* Sc2CoAl (space group P4/mmm): HSE06 (remark: another spin order may be lower) magnetic moment 1.10 μB per formula unit
* protactinium vanadium oxide (PaV<sub>3</sub>O<sub>6</sub>) (space group R3): r²SCAN magnetic moment 2.0 μB per formula unit